Computed values

With DFT (r2SCAN), we obtain for tetragonal Zr4Fe3Al16 (P4/mmm, tetragonal) a modulus of elasticity in shear of 75.1 GPa, an E of 183 GPa, a Poisson's ratio of 0.22, a ρ_calc of 4.28 g cm⁻³, a K of 109 GPa and a universal anisotropy factor A_U of 0.13.
Calculations on tetragonal barium titanium germanate (P4bm, tetragonal) with DFT (r2SCAN) (remark: signs depend on the cell's orientation) yield a second-harmonic generation coefficient d31 of -3.28 pm/V and a second-harmonic generation coefficient d33 of 1.39 pm/V.
With DFT (r2SCAN), we obtain for trigonal CaCu2S2(10-11) (P-3m1, trigonal) (top layer Cu, then S) a Cu surface-atom displacement along the outward normal, referenced to the slab center of -0.71 angstrom.
Calculations on a neutral vacancy on the palladium sublattice (V_Pd) in trigonal ZrPdTe4 (P-3m1, trigonal) (24-site supercell) with OFR2 yield a N(E) within ~0.4 eV of E_F of 0.557 states/eV per atom.